Simulation summary

With r2SCAN meta-GGA, we obtain for TiTaNb14 (space group Cmmm) a hull distance of 8 meV atom⁻¹, an atomization energy per atom of 6.41 eV per atom, a density of states at the Fermi level of 1.42 per eV per atom, a band value of the electronic specific heat coefficient of 53.8 mJ/(mol K²), a density of 8.84 g/cc and a ΔE_f with SOC of 0.006 eV per atom.
Calculations on Hf5MoSi4 (space group P4/m, #83) with r2SCAN, harmonic, at constant volume yield a harmonic heat capacity C_V at 298 K (r2SCAN) of 223 J/(mol K).
Calculations on Ca2Au2Ga (space group Immm) with r2SCAN meta-GGA yield a hull distance of 70 meV atom⁻¹, an atomization energy per atom of 3.51 eV per atom, a density of states at the Fermi level of 0.46 per eV per atom, a band value of the electronic specific heat coefficient of 5.40 mJ/(mol K²), a density of 7.83 g/cc and a ΔE_f with SOC of -0.747 eV per atom.
Calculations on Au2Al with r2SCAN meta-GGA yield a reaction volume change ΔV/V_0 (elements → compound) of -3.06 %, an enthalpy of formation from the elements of -92.1 kJ/mol, an energy with respect to the most stable combination of other phases of -3.0 kJ/mol, a Young modulus of 103 GPa, a bulk modulus of elasticity of 137 GPa and an isotropic shear modulus G of 37 GPa.